Simulation summary

r²SCAN gives the (221) surface plane of strontium calcium oxide (Sr3CaO4) [Cmmm, No. 65] (outermost layer Sr2O2, subsurface SrCaO2, from the bulk band edges) a surface electron affinity χ of 0.14 eV.
vdW-DF2 predicts that the (010) surface plane of Ag2HgGeSeTe3 [Cm, No. 8] (d_slab = 13.3 Å) has a surface electron affinity χ of 5.21 eV.
MS2 gives the (10-10) surface plane of gallium bismuth telluride (GaBiTe2) [R-3m, No. 166] (d_slab = 7.6 Å) a surface electron affinity χ of 4.22 eV.
r2SCAN+rVV10 gives the (001) surface of MgCd3Te4 [Amm2] (ending in half a plane of Cd over 2 Te, from the bulk band edges) a surface electron affinity χ of 3.94 eV.
HSE06 gives the (110) surface plane of lithium calcium uranium fluoride (LiCaUF8) [I-4, No. 82] (outermost layer F, subsurface F and F, from the bulk band edges) a surface electron affinity χ of 6.33 eV.
r²SCAN gives the (10-10) surface of CaAl12O19 [P63/mmc] (ending in Ca (out of CaAl6O2) over O, half a plane of O, Al6O2 (out of CaAl6O2) and 2 O, from the bulk band edges) a surface electron affinity χ of 1.27 eV.
r²SCAN gives the (010) surface plane of Ag2GeO3 [P212121, No. 19] (outermost layer O, subsurface O and AgGe, from the bulk band edges) a surface electron affinity χ of 5.25 eV.
HSE06 gives the (10-1) surface plane of C2H20CuLi2N6O22P6 [P-1, No. 2] (outermost layer O (out of HNO2), subsurface O (out of HP2O3), H (out of HO), H, O (out of HO), H, HP2O2 (out of HP2O3), HNO (out of HNO2) and O, from the bulk band edges) a surface electron affinity χ of 3.40 eV.
r2SCAN+rVV10 predicts that the (001) surface plane of potassium cadmium chloride (KCdCl3) [Pnma, No. 62] (outermost layer Cl, subsurface K, from the bulk band edges) has a surface electron affinity χ of 2.88 eV.
HSE06 predicts that the (001) surface of Ba3Al2As4 [Pnma] (ending in As over 2 Al, from the bulk band edges) has a surface electron affinity χ of 3.29 eV.
HLE16 gives the (010) surface plane of InGa2P2Sb [Imm2, No. 44] (d_slab = 8.2 Å) a surface electron affinity χ of 4.76 eV.
r²SCAN predicts that the (010) surface of Ca2BiO2(AsO4) [Cmc21] (ending in 2 O over OAs, from the bulk band edges) has a surface electron affinity χ of 3.26 eV.
HSE06 predicts that the (101) surface plane of omeiite (OsAs2) (outermost layer As, subsurface Os, from the bulk band edges) has a surface electron affinity χ of 3.92 eV.
PBEsol gives a sheet of PtSSe an electron affinity χ of 4.46 eV.
r2SCAN+rVV10 gives the (110) surface plane of copper magnesium tin telluride (Cu2MgSnTe4) [I-4, No. 82] (outermost layer Te, subsurface CuSn, from the bulk band edges) a surface electron affinity χ of 4.89 eV.
r2SCAN+SOC predicts that the (001) surface of SrPo [Fm-3m] (10.1 Å film) has a surface electron affinity χ of 2.35 eV.